DFT results

| crystal | space group | theory | result |
|---|---|---|---|
| Zn4SeS3 | P-43m | HSE06 | cell volume 165.8 Å³; number of formula units Z 1 |
| MgZn5Se6 | P3m1 | PBEsol | cell volume (12 atoms) 276.0 Å³ |